DFT results

According to r2SCAN+rVV10 shifted to the HSE06 gap, LiAgCeBr6 (space group P-31c) has a refractive index at 589 nm (across c) of 2.68 and a refractive index at 589 nm (along c) of 2.76.
At the DFT (r2SCAN) level, Te substituting for Al (Te_Al) in amorphous Al₂MgO₄ (site-averaged) (remark: the same calculation in HSE06 failed its lab check; a learned potential made the glass) shows a transition level above valence band (+3/+2) of 0.44 eV, a transition level above valence band (+2/+1) of 0.08 eV, a transition level above valence band (+1/0) of 2.96 eV and a transition level above valence band (+3/+1) of 0.26 eV.
At the DFT (r2SCAN) level, YNi2GeSi (space group I4mm) shows a states at the Fermi level of 0.61 per eV per atom.
According to r2SCAN+rVV10, monoclinic Rb₃Ca₂US₆ (space group #12) has a mean Bader charge (Rb) of 0.80 e, a mean Bader charge (Ca) of 1.52 e, a mean Bader charge (U) of 2.21 e and a mean Bader charge (S) of -1.27 e.
At the r2SCAN+rVV10 level, orthorhombic BaSr₂Pt (space group #63) shows a colour CIELAB (L*) of 78, a colour CIELAB (a*) of -3, a colour CIELAB (b*) of 17 and a colour CIELAB (C*) of 17.
At the MN15-L level, trigonal Ti₂C (space group #164) shows a calculated band gap of 0.00 eV.
According to PBEsol, at the ground state's structure, Cs2SrCaBr6 (space group P21/c) has an estimated depth of Ce³⁺'s 5d level below the conduction band of 1.57 eV.
According to SevenNet-0 (machine-learned potential), Mg2Zn2SSe3 (space group P3m1) (-2% uniaxial strain along [11-20]) has a volume of 24.2 Å³/atom.